First-principles data

Calculations on TaCr2Ga in P4/mmm, no. 123 with WC yield a volume of the unit cell (4 atoms) of 55.02 Å³ and a volume per atom of 13.76 Å³.